Calculated properties

crystal  space group  system  method  remark  result
C2La2Te  #15  -  DFT (r2SCAN)  -  density of states at the Fermi energy 0.17 per eV per atom
Pd8Pt2Zn  C2/m  -  DFT (r2SCAN)  -  resistivity–mean free path product along the worst axis 11.2 ×10⁻¹⁶ Ω m²; degree of transport spin polarisation 11 %
C4MoTi2Zr2  #8  -3% biaxial strain in the (001) plane  DFT (PBEsol)  -  volume per atom 11.7 Å^3/atom
C2N3Zr8  #12  -  DFT (r2SCAN)  metallic, and in good metals electrons carry most of the heat  electronic thermal conductivity from the Wiedemann–Franz law at 300 K 11 W/(m·K); B/G ratio 1.88; speed of sound (longitudinal) 6.83 km/s; transverse speed of sound 3.81 km/s; mean sound speed 4.24 km/s; Debye temp. 508 K; glass limit of κ_lat 1.3 W/(m·K)
BaAg2SiSe2S2  C2  -  r²SCAN+SOC  -  intrinsic σ/τ at 600 K 7.9e-05 ×10¹⁸ per Ω m s; intrinsic σ/τ at 900 K 0.0046 ×10¹⁸ per Ω m s
F5MgMn  #2  -  r²SCAN+U  -  volume per atom 12.4 Å^3/atom
FeLiNbSn  #216  neutral antisite Sn on the Fe sublattice, 32-atom cell  DFT (PBEsol)  doubtful: the moment doesn't fit the electron count, so bands are partly filled on this k-mesh  total spin moment ms of the cell 1.629 μB; largest on-site spin moment 0.147 μB
L21 Co2SnTi  -  -  DFT (r2SCAN)  metallic, and in good metals electrons carry most of the heat  electronic thermal conductivity at 300 K from the Wiedemann–Franz law (PBEsol) 20 W/(m·K); B/G ratio 1.88; speed of sound (longitudinal) 5.89 km/s; transverse speed of sound 3.28 km/s; mean sound speed 3.66 km/s; Debye temp. 453 K; glass limit of κ_lat 1.2 W/(m·K)
barium antimonate  #162  C dopant on an O site, in the growth that favours it most  r²SCAN with HSE06 band edges  further charges may be stable  defect formation energy at the valence band maximum (q = +1) 2.87 eV; defect formation energy at the valence band maximum (q = 0) 5.84 eV; defect formation energy at the valence band maximum (q = -1) 9.87 eV
Br6FrPa  #166  -  r²SCAN+rVV10 shifted to the HSE06 gap  -  long-wavelength refractive index 1.84; high-frequency dielectric constant 3.39; real refractive index (589 nm) 1.91; birefringence in the long-wavelength limit 0.001; 589 nm birefringence 0.001; Abbe number (νd) 16
SrAu2In2  I4/mmm  -  DFT (r2SCAN)  -  formation enthalpy -0.62 eV per atom
Bi2Pb7  #162  -1.6% biaxial strain in the (0001) plane  DFT (r2SCAN)  -  volume per atom 30.9 Å^3/atom
HfMnMo2  #129  -  DFT (r2SCAN)  -  maximum magnetic moment on an individual atom 3.93 μB; μ0M 0.00 T; magnitude of the spin polarisation P at the Fermi energy 0.00 %
ClPS5  #1  -  r²SCAN+rVV10  -  principal component of the electric field gradient at the phosphorus site 5.62 ×10²¹ V/m²; asymmetry parameter of the electric field gradient at P 0.95; principal component of the electric field gradient at the chlorine site 27.9 ×10²¹ V/m²; asymmetry parameter of the electric field gradient at Cl 0.07; size of the Cl NMR quadrupolar coupling CQ 55.1 MHz; highest zero-field quadrupole resonance frequency of the Cl nuclei 27.6 MHz
Ba2Bi2Pd  #12  -  r²SCAN+rVV10  -  real dielectric function ε1(633 nm) 9.1; imaginary permittivity ε″ at 633 nm 11
B12ClCs3H12  #166  n-type carriers  HSE06+SOC  -  Seebeck coefficient at 900 K and a carrier concentration of 1e+18 cm⁻³ -552 uV/K; Seebeck coefficient at 900 K and a carrier concentration of 1e+19 cm⁻³ -357 uV/K; Seebeck coefficient at 900 K and a carrier concentration of 1e+20 cm⁻³ -185 uV/K; Seebeck coefficient at 900 K and a carrier concentration of 1e+21 cm⁻³ -82 uV/K
YbIn2Se4  Cccm  -  r²SCAN+rVV10  -  RMS atomic displacement (Yb, a axis, 298 K) 0.140 angstrom; root-mean-square displacement of ytterbium atoms along b at 298 K 0.132 angstrom; Yb c-axis RMS displacement at 298 K 0.111 angstrom; RMS atomic displacement (In, a axis, 298 K) 0.091 angstrom; root-mean-square displacement of indium atoms along b at 298 K 0.136 angstrom; In c-axis RMS displacement at 298 K 0.131 angstrom
F6FrNaPb  #149  -  r²SCAN+SOC  -  VB spin splitting 29 meV; spin splitting of the conduction band 0.00 meV
CaCrO4Pr  #36  -  r²SCAN+rVV10  or more  hole effective mass in the heaviest direction 50 mₑ
O25Ta9V  #82  N dopant on an O site, site 8g at 0.06 0.43 0.49, in the growth that favours it most  r²SCAN with HSE06 band edges  further charges may be stable  formation energy (EF = Eg/2) 3.18 eV
B2BaH2O5  #13  -  DFT (r2SCAN)  -  C11 203 GPa; C12 50.7 GPa; C13 58.0 GPa; C22 138 GPa; C23 66.2 GPa; C33 151 GPa
Sc6IrPd5  Cmmm  -  DFT (r2SCAN)  -  L* 71; CIELAB a* 5; yellowness (b*) 22; C* 22
AlMgPd2  #225  -  DFT (r2SCAN)  -  L* 83; CIELAB a* 4; yellowness (b*) 30; C* 31
Zn2SiO4-III  Pnma  Si on Zn's site, in the growth that favours it most  r²SCAN with HSE06 band edges  further charges may be stable  formation energy (EF = Eg/2) 0.33 eV